Simulation summary

SevenNet-0 (machine-learned potential) predicts that K2GaH5 in P4/mmm has a lowest optical phonon at the zone centre (negative if imaginary) of 80.88 cm⁻¹.
EAM (force field) gives Ti4NiAg in #123 (on the lattice of Ti4NiCu) (remark: doubtful: it relaxed to a cell whose proportions differ from the given one's by over 8%) a lowest optical phonon at the zone centre (negative if imaginary) of 114.8 cm⁻¹.
PET-OMat-S (machine-learned potential) predicts that SrCu2In2 in #139 has a lowest optical phonon at the zone centre (negative if imaginary) of 73.82 cm⁻¹.
GGA-PBEsol predicts that Ba2SrMgZn2Se6 in C2/m has a lowest optical phonon at the zone centre (negative if imaginary) of 49.63 cm⁻¹, a mean electronic relative permittivity of 6.176 and a long-wavelength refractive index (mean over directions) of 2.485.